When Np2AsN2 (space group P-3m1) is calculated with r2SCAN, the calculated energy gap including spin-orbit interaction is 0.00 eV.
When trigonal Cl7 In3 O1 (space group P3m1, trigonal) is calculated with r²SCAN+rVV10 shifted to the HSE06 gap, the n_∞ is 1.86, the electronic contribution to the dielectric constant is 3.48, the 589 nm refractive index is 1.90, the birefringence Δn at long wavelengths is 0.039, the birefringence at a wavelength of 589 nm is 0.040 and the Abbe's number is 32.
When Hg on Ag's site in Ag2HgGeS4 (space group Pc) (site 2a at 0.23 0.32 0.75, in the growth that favours it most) is calculated with r²SCAN with HSE06 band edges, the midgap formation energy is -0.06 eV.
We ran r2SCAN on KAg2BiF8 (space group P-1) and found that its hole effective mass at 18° from the b axis is 4.9 m₀, its effective hole mass 19° away from the [11−1] direction is 11 m₀ and its effective hole mass 27° away from the [1−11] direction is 20 m₀.
When a tetragonal At1 Ba1 H1(100) slab (space group P4/nmm, tetragonal) (11.8 Å thick film) is calculated with HSEsol, the surface electron affinity (EA) is 1.52 eV.
When a chalcopyrite MgSnP2(001) slab is calculated with r²SCAN+rVV10, the E_surf is 0.98 J m-2.
We ran r2SCAN on tetragonal In6 K1 Zn1 (space group P4/mmm, tetragonal) and found that its Zn 3d PDOS at E_F (states/eV/Zn atom) is 0.004, its In 5s PDOS at E_F (states/eV/In atom) is 0.043 and its In 5p PDOS at E_F (states/eV/In atom) is 0.24.
We ran r2SCAN on tetragonal Fe2 Ir6 Zn1 (space group P42/mnm, tetragonal) and found that its volume is 13.8 Å3/atom.
We ran r²SCAN+rVV10 on non-crystalline GaGeSe (atomic ratio Ga:Ge:Se = 19:47:34) (remark: a learned potential made the glass) and found that its harmonic specific heat at 500 K is 0.329 J/(g K) and its harmonic specific heat at 600 K is 0.331 J/(g K).
We ran r2SCAN on monoclinic Hf1 O60 Ti23 Zn12 (space group Cm, monoclinic) and found that its E_f is -2.81 eV per atom.
When trigonal O9 Sc1 Sr3 V2 (space group P-3m1, trigonal) is calculated with HSE06, the largest magnitude of the magnetisation integrated over one V-centred atomic sphere is 0.71 μ_B.
When orthorhombic Cd2 In1 Li1 S2 Se2 (space group Fmm2, orthorhombic) is calculated with r2SCAN, the E_f is -0.94 eV per atom.
We ran r²SCAN+rVV10 on tetragonal Cu1 Pt12 Ti3 (space group P4/mmm, tetragonal) and found that its volume is 14.7 Å3/atom.
When triclinic Au1 Br4 Pd1 (space group P-1, triclinic) is calculated with r²SCAN+rVV10, the number of electrons in occupied 4d states per Pd atom is 8.9, the mean energy of the filled palladium 4d states measured from the valence band edge is -2.64 eV, the number of electrons in occupied 5d states per Au atom is 9.5, the mean energy of the filled gold 5d states measured from the valence band edge is -3.83 eV, the number of electrons in occupied 4p states per Br atom is 5.3 and the mean energy of the filled bromine 4p states measured from the valence band edge is -3.29 eV.
We ran r2SCAN on orthorhombic Cu5 Sn1 (space group Cmmm, orthorhombic) and found that its main component V_zz of the EFG tensor at Sn is 2.21 ×10²¹ V/m² and its η_Q(Sn) is 0.65.
We ran r²SCAN+U on Ba3FeTa2O9 (space group C2/m) and found that its number of electrons in occupied 5p states per Ba atom is 5.9, its mean energy of the filled barium 5p states measured from the valence band edge is -12.15 eV, its number of electrons in occupied 3d states per Fe atom is 6.1, its mean energy of the filled iron 3d states measured from the valence band edge is -3.54 eV, its number of electrons in occupied 5d states per Ta atom is 2.4 and its mean energy of the filled tantalum 5d states measured from the valence band edge is -5.06 eV.